{"compound": "Ca-Au-Bi compound CaAuBi", "space_group": "P6_3/mmc", "method": "SCAN", "volume of the unit cell (Z = 2) [Å³]": 160.0, "volume per atom [Å³]": 26.66}
{"compound": "C6H14N2", "space_group": "P2_1/c", "method": "HSE06+D3", "volume of the unit cell [Å³]": 334.9, "number of atoms in the cell": 44}
{"compound": "Sr2CaPBi", "space_group": "P4/mmm", "method": "GGA-PBEsol", "volume of the unit cell (5 atoms) [Å³]": 174.4}
{"compound": "ordered Ge0.25Si0.75O2", "space_group": "C2", "method": "SevenNet-0 (machine-learned potential)", "volume of the unit cell (24 atoms) [Å³]": 368.8, "volume per atom [Å³]": 15.36}
{"compound": "caesium lithium molybdate", "space_group": "I-4", "method": "r²SCAN", "volume of the unit cell [Å³]": 286.4, "number of formula units Z": 2, "volume per atom [Å³]": 20.46}
{"compound": "Ge2SnTe3", "space_group": "P3m1", "method": "r²SCAN", "volume of the unit cell (Z = 1) [Å³]": 177.5, "volume per atom [Å³]": 29.58}
{"compound": "yttrium scandium zinc oxide (Y2ScZnO)", "space_group": "P4/mmm", "method": "r²SCAN", "volume of the unit cell (Z = 1) [Å³]": 97.15}
{"compound": "hafnium palladium copper silicide (HfPdCuSi2)", "space_group": "I-4m2", "method": "GGA-PBEsol", "volume of the unit cell (10 atoms) [Å³]": 146.1}